Calculated properties

Formula  Space group  Method  Reflectance (450 nm) [%]  Reflectance (550 nm) [%]  Reflectance (633 nm) [%]  Reflectance (650 nm) [%]
Co7Zn  Fm-3m  r²SCAN  52  61  67  67
Ru6ZnP4  P-6m2  r²SCAN  47  53  55  54
Sc6Co7Al16  Fm-3m  r²SCAN  49  46  47  47
V2Co3Si  P6_3/mmc  r²SCAN  63  56  56  56
SrCu4Bi  F-43m  r²SCAN  59  56  53  58
GdMgPt  P-62m  r²SCAN  47  58  58  56
Hf2PtAl2  P4/mbm  r²SCAN  50  49  51  51
Pd6Cu2Ag  Fmmm  r²SCAN  58  64  67  68
Mg3Rh2AgIn3  P-62m  r²SCAN  49  46  57  58
ordered Ba0.5Ca0.5Ag2  P6/mmm  r²SCAN  63  63  64  64
CaCu3Ir4O12  Im-3  r²SCAN  30  24  24  23
Ba4SrInAl5  P-6m2  r²SCAN  46  49  51  51
Y2Ir4InSi3  P-4m2  r²SCAN  50  49  53  54
LaCuAu4Al2  R-3m  r²SCAN  52  69  70  69
Mg2Hf3Ag2  Cmmm  r²SCAN  62  70  67  66
Zr3Rh2CuAl3  P-62m  r²SCAN  54  59  57  57
TaV5S2  Immm  r²SCAN  56  55  54  54
RhPt3Al  Cmcm  r²SCAN  62  65  66  65
RhIr  R-3m  r²SCAN  76  79  78  78
IrPdIn2  P4/mmm  r²SCAN  44  48  49  49
Zr6CoP2  P-62m  r²SCAN  52  55  55  56
Cu5Zn7  C2/m  r²SCAN  60  59  76  79
ordered Ba0.75Sr0.25Mg2  P3m1  r²SCAN  58  58  70  72
La2Pt6Al  P-3m1  r²SCAN  53  55  53  53
ZrIrGe2  Immm  r²SCAN  48  50  49  48
Li2RhIn  F-43m  r²SCAN  55  64  68  69
Pd6Cu5Au  Cmmm  r²SCAN  56  61  63  64
NiRhPt  I4mm  r²SCAN  70  73  73  73
SrRh(BO3)2  R-3  r²SCAN  18  16  14  14
TiCr2B4  Immm  r²SCAN  46  50  55  56
Mg5HfRh6  Cmmm  r²SCAN  51  54  55  55
Ca3RhSn  Fmmm  r²SCAN  45  57  57  58